- Zr$_2$BS [P6$_3$/mmc]: PBEsol unit cell volume (Z = 2) 127.9 Å³